Task: estimate the r2SCAN result for Mg<sub>3</sub>Ga<sub>3</sub>Sn (Cmmm, orthorhombic).
Answer: conventional cell volume (28 atoms) 573.4 Å³

Q: What does PBE+U give for Fe<sub>2</sub>CrO<sub>4</sub> (chromium ferrite) (Imma, orthorhombic)?
A: The conventional cell volume is 313.6 Å³, the number of atoms in the cell is 28 and the volume per atom is 11.20 Å³.

Task: estimate the PET-OMat-S (machine-learned potential) result for AgAl (P-6m2, hexagonal).
Answer: conventional cell volume (Z = 1) 33.65 Å³

Q: What does PET-OMAD-S (machine-learned potential) give for Al<sub>2</sub>PSb (P-4m2, tetragonal)?
A: The conventional cell volume is 97.73 Å³, the number of formula units Z is 1 and the volume per atom is 24.43 Å³.

Task: estimate the AM05 result for C40 niobium disilicide (P6<sub>2</sub>22, hexagonal).
Answer: conventional cell volume 128.6 Å³ and number of atoms in the cell 9

Q: What does PBEsol0 give for cubic germanium selenide?
A: The conventional cell volume (Z = 4) is 169.0 Å³.

Q: What does PET-MAD-S 1.6 (machine-learned potential) give for Ag<sub>3</sub>InGa<sub>2</sub>C<sub>3</sub> (P-62m, hexagonal)?
A: The conventional cell volume is 145.1 Å³ and the number of atoms in the cell is 9.

Q: What does vdW-DF give for Pb<sub>2</sub>ClF<sub>5</sub> (I4mm, tetragonal) (remark: doubtful: it relaxed to a cell whose proportions differ from the given one's by over 8%)?
A: The conventional cell volume (16 atoms) is 418.8 Å³.

Task: estimate the r2SCAN result for In₈SeSTe₆ (No. 35).
Answer: conventional cell volume 1026 Å³ and number of formula units Z 2

Task: estimate the r2SCAN+rVV10 result for KHgSbS<sub>3</sub> (C2/c, monoclinic).
Answer: conventional cell volume (Z = 8) 1268 Å³ and volume per atom 26.41 Å³

Q: What does r2SCAN give for Ti<sub>3</sub>Ni<sub>4</sub>Sb<sub>4</sub> (I-42m, tetragonal)?
A: The conventional cell volume (22 atoms) is 401.5 Å³.

Q: What does LAK give for chalcopyrite ZnGeAs2 (I-42d)?
A: The conventional cell volume (Z = 4) is 380.5 Å³ and the volume per atom is 23.78 Å³.

Task: estimate the HSE03 result for SrCa<sub>3</sub>Ru<sub>2</sub>Ga<sub>2</sub> (Cm, monoclinic).
Answer: conventional cell volume 956.9 Å³, number of atoms in the cell 32 and volume per atom 29.90 Å³

Task: estimate the LDA result for AlSe (aluminum monoselenide) (Fm-3m, cubic).
Answer: conventional cell volume 154.9 Å³, number of formula units Z 4 and volume per atom 19.36 Å³

Q: What does r2SCAN+rVV10 give for NaTlTe2 (I-42d)?
A: The conventional cell volume (Z = 4) is 619.8 Å³.

Q: What does PBE+D3(BJ) give for InSbSe2Te (R3m)?
A: The conventional cell volume (hexagonal axes) is 410.3 Å³ and the number of atoms in the cell is 15.